Simulation summary

## VGa2O4 (Imma)
r²SCAN results
cell volume V (28 atoms): 296.9 Å³

## Ag1 Sb1 Te3 (No. 5)
r2SCAN+rVV10 results
cell volume V (Z = 32): 4854 Å³